tetragonal Re2TaTi (space group P4mm) was studied in GGA-PBE, where its formation energy equals -0.2 eV/atom.
tetragonal Zn2MgSSe2 (space group I-4m2) was studied in GGA-PBEsol, where its elastic Debye temperature equals 275.9 K.
tetragonal Co4LuB4 (space group P4_22_12) was studied in r²SCAN, where its density equals 8.49 g/cm³, its energy above competing phases equals 10 meV/atom, its cohesive energy equals 5.76 eV/atom and its states at Fermi level equals 0.20 per eV per atom.
T2-Al2MgC2 was studied in GW (G0W0 from PBE), where its calculated band gap equals 2.4 eV.
tetragonal ZnCdGeSe4 (space group I-4) was studied in DD-RSH-CAM with spin-orbit coupling, where its calculated excess of the least direct gap over the band gap by DD-RSH-CAM equals 0.00 eV.
Within GGA-PBE, monoclinic NiPt3Ti4Si8 (space group Pm) is found to have a density of states within about 0.4 eV of the Fermi level of 0.585 states/eV per atom.
Cs2WO4 (space group P-3m1) was studied in r²SCAN, where its electronic permittivity equals 2.65, its lowest optical vibration at Γ equals -32 cm⁻¹ and its highest vibration at Γ, with the longitudinal shift equals 948 cm⁻¹.
hexagonal SnZrS2 (space group P6_3/mmc) was studied in GGA-PBEsol, where its formation energy equals -1.2 eV/atom.
cubic zinc tungstate (space group F-43m) was studied in HSE, where its calculated band gap equals 6.7 eV.
Within r²SCAN, Sr2PtH6 (space group I4/mmm) is found to have a density of 5.50 g/cm³, an energy above competing phases of 96 meV/atom and a cohesive energy of 3.16 eV/atom.
Within PBE0@PBE, strontium dicarbide-I (+2% [110] uniaxial strain, lateral dimensions fixed) is found to have a calculated band gap of 3.7 eV.
triclinic PbNaRb3O4 (space group P-1) was studied in r²SCAN, where its mass that the first step gives off as O2 equals 2.9 %.
Within r²SCAN, rhombohedral Zn2CdTeO6 (space group R3) is found to have a magnetic moment of 0.0 μB/atom.
Within PET-OMat-S (machine-learned potential), cubic AuZn2Ge (space group F-43m) is found to have a volume of 17 Å³/atom.
Within r²SCAN, tetragonal Lu2PS (space group P4/mmm) is found to have a density of 8.53 g/cm³, an energy above competing phases of -1 meV/atom, a cohesive energy of 5.76 eV/atom and a states at Fermi level of 0.26 per eV per atom.
Within r²SCAN, cubic BaB2H8 (space group Fm-3m) is found to have a formation energy of -0.4 eV/atom.